Calculated properties

Task: estimate the DFT-r2SCAN result for tetragonal TaNi$_2$Al$_5$ (I4/mmm).
Answer: average volume per atom 13.7 A^3/atom

Q: What does DFT-r2SCAN give for K2PbP4O12 (I-4) (at 300 K)?
A: The cubic anharmonic force as a percentage of the harmonic force at classical thermal displacements is 14.

Task: estimate the r2SCAN+rVV10 result for Pa-3 CuS2(110) on I41/amd ScVO4(101).
Answer: minimum interfacial distance 2.10 angstrom and interfacial dipole energy 0.74 eV

Task: estimate the r2SCAN+DMFT at 600 K result for cubic Cu$_3$Ni$_4$ZrO$_{12}$ (Im$\bar{3}$).
Answer: magnetic-ion contribution to the states at the poorer edge of the DMFT gap (0 if there is no gap or a wide band sets it) 0.00 %

Task: estimate the r2SCAN's bands fitted to HSE06's (with spin-orbit coupling) result for orthorhombic Pd$_3$SnO$_8$ (Pmn2$_1$).
Answer: E$_g$ used (HSE06+SOC) 1.57 eV

Q: What does DFT-r2SCAN give for monoclinic Na$_2$Hf$_2$ZrS$_6$ (C2/m)?
A: The 400–700 nm absorption cross section per volume of a sphere in water in the small-particle limit is 4.2 μm²/μm³ and the 700–1350 nm absorption cross section per volume of a sphere in water in the small-particle limit is 20 μm²/μm³.

Q: What does DFT-r2SCAN give for a (100)-oriented orthorhombic SrAl$_3$ surface (Cmcm)?
A: The γ$_{surf}$ is 0.85 J m⁻².

Q: What does DFT (LDA) give for orthorhombic MnNiO$_2$ (Cmmm) (under 8 GPa pressure)?
A: The net magnetic moment μ is 1.05 μ_B/atom.